First-principles data

Within r2SCAN, tetragonal Pd12SiBi3 (P4/mmm) is found to have an orbital-resolved DOS at EF for Pd 4d (eV⁻¹ per Pd atom) of 0.52, an orbital-resolved DOS at EF for Si 3p (eV⁻¹ per Si atom) of 0.38, an orbital-resolved DOS at EF for Bi 6s (eV⁻¹ per Bi atom) of 0.058 and an orbital-resolved DOS at EF for Bi 6p (eV⁻¹ per Bi atom) of 1.02.